compound	method	valence band discontinuity ΔEv (positive if higher in the film) [eV]	conduction band discontinuity ΔEc (positive if higher in the film) [eV]
sodium selenide (111) [Fm-3m]/lithium phosphide (0001) [P63/mmc] heterojunction	r2SCAN+rVV10 with HSE06 band edges	-1.47	0.196
F-43m ZnTe(111)B on R-3m Sb2Te3(0001)	r2SCAN+rVV10 with HSE06 band edges	0.445	2.27